First-principles data

trigonal RbAgSeCl₆ (P312) by r2SCAN+rVV10 → electric field gradient (EFG) V_zz at rubidium nuclei -1.85 ×10²¹ V/m², asymmetry parameter η of the Rb EFG tensor 0.00, magnitude of the Rb quadrupole coupling constant 5.99 MHz, position of the highest-frequency peak in the rubidium NQR spectrum 2.99 MHz, electric field gradient (EFG) V_zz at silver nuclei 2.56 ×10²¹ V/m², asymmetry parameter η of the Ag EFG tensor 0.00
monoclinic YAg₃F₇ (Cm) by DFT-r2SCAN → electric field gradient (EFG) V_zz at yttrium nuclei -2.17 ×10²¹ V/m², asymmetry parameter η of the Y EFG tensor 0.78
LaAuGe3 (Cmcm) by DFT-r2SCAN → electric field gradient (EFG) V_zz at lanthanum nuclei -2.43 ×10²¹ V/m², asymmetry parameter η of the La EFG tensor 0.22, magnitude of the La quadrupole coupling constant 12.1 MHz, position of the highest-frequency peak in the lanthanum NQR spectrum 2.58 MHz
alpha-KrF₂ by r2SCAN+rVV10 → electric field gradient (EFG) V_zz at krypton nuclei 158 ×10²¹ V/m², asymmetry parameter η of the Kr EFG tensor 0.00, magnitude of the Kr quadrupole coupling constant 992 MHz, position of the highest-frequency peak in the krypton NQR spectrum 165 MHz, electric field gradient (EFG) V_zz at fluorine nuclei 30.0 ×10²¹ V/m², asymmetry parameter η of the F EFG tensor 0.00